Calculated properties

- C₃H₃BrN₂O₃ (P2₁/m): MACE-MPA-0+D3(BJ) (machine-learned potential) unit cell volume 316.4 Å³, number of formula units Z 2, volume per atom 13.18 Å³
- Cs3In8Pb (I-4m2): r²SCAN unit cell volume (24 atoms) 901.7 Å³